First-principles data

Ge3Si5 (Cmm2, orthorhombic) by GGA-PBE -> unit-cell volume 346.7 Å³, number of formula units Z 2
C15 ZrV2 (Fd-3m, cubic) by GGA-PBEsol -> volume of the unit cell 382.1 Å³, number of atoms in the cell 24
Co3PdO6 (P2/m) by r2SCAN meta-GGA -> volume of the conventional unit cell 97.30 Å³, number of atoms in the cell 10
NbTa2C2Si (P-3m1, trigonal) by MACE-MPA-0 (machine-learned potential) -> unit cell volume (Z = 1) 79.68 Å³
TiV2Pd9 (P-3m1, trigonal) by r2SCAN meta-GGA -> volume of the conventional unit cell 176.2 Å³, number of formula units Z 1
HfSbTe (Immm, orthorhombic) by HSE06 hybrid DFT -> cell volume (Z = 4) 301.2 Å³
LiCuCl2 (P3m1, trigonal) by GGA-PBE -> unit cell volume (Z = 1) 81.66 Å³
Ba2In5AlGa2 (P-4m2) by GGA-PBEsol -> conventional cell volume 262.5 Å³, number of formula units Z 1
SbAs3 (R3, rhombohedral) by r2SCAN+rVV10 -> unit cell volume (hexagonal axes, Z = 3) 308.6 Å³
Zr3BeC3 (R3m, rhombohedral) by r2SCAN meta-GGA -> unit cell volume (hexagonal axes) 251.8 Å³, number of atoms in the cell 21
Sb2Se2Te (R3m, rhombohedral) by PBE+D3(BJ) -> cell volume V (hexagonal axes, Z = 3) 417.8 Å³
AuAgNi2In (R3m, rhombohedral) by GGA-PBEsol -> unit-cell volume (hexagonal axes) 229.1 Å³, number of formula units Z 3, volume per atom 15.27 Å³